DFT results

| Formula | Space group | Functional | Mean electron effective mass [m_e] |
|---|---|---|---|
| Bi1 K1 Mg1 | P4/nmm | PBEsol | 0.06 |